crystal & symmetry & method & result \\
\hline
Zn$_{7}$Ag & P$\bar{6}$m2 & vdW-DF-C09 & volume of the conventional unit cell 109.9 Å³; number of atoms in the cell 8 \\
KCrFeP$_{2}$ & P4/nmm & r2SCAN & unit-cell volume (10 atoms) 204.3 Å³ \\